First-principles data

r²SCAN+rVV10 run on K3InSb2 (Ibam) finished: cell volume V (Z = 4) = 933.1 Å³, volume per atom = 38.88 Å³
r2SCAN meta-GGA run on CaLaAlO4 (I4mm) finished: volume of the unit cell = 169.1 Å³, number of formula units Z = 2
r2SCAN meta-GGA run on Cu3AsS3Se (Cm) finished: unit-cell volume = 302.0 Å³, number of atoms in the cell = 16, volume per atom = 18.88 Å³
DFT (PBEsol) run on NbTi (Pm-3m) finished: volume of the unit cell (2 atoms) = 33.45 Å³, volume per atom = 16.73 Å³
r2SCAN meta-GGA run on CdZn2S3 (Cc) finished: unit-cell volume = 512.0 Å³, number of atoms in the cell = 24
r²SCAN+rVV10 run on SrTe2 (I4/mcm) finished: conventional cell volume = 413.5 Å³, number of formula units Z = 4
r2SCAN meta-GGA run on LaIrSi3 (I4mm) finished: cell volume = 181.5 Å³, number of atoms in the cell = 10
DFT (PBEsol) run on TaAl (Cmmm) finished: unit cell volume = 65.84 Å³, number of formula units Z = 2
r2SCAN meta-GGA run on Na2HfTeO6 (P21/c) finished: conventional cell volume = 235.2 Å³, number of atoms in the cell = 20, volume per atom = 11.76 Å³
BEEF-vdW run on Al3Ga3S6Te2Se (Cm) finished: volume of the unit cell (30 atoms) = 755.9 Å³, volume per atom = 25.20 Å³
DFT (PBE) run on Na2Hg2MnS4 (P4_2/n) finished: conventional cell volume = 534.6 Å³, number of formula units Z = 2
DFT-LDA run on Ta3Nb2VN6 (P3) finished: unit cell volume (12 atoms) = 129.2 Å³, volume per atom = 10.77 Å³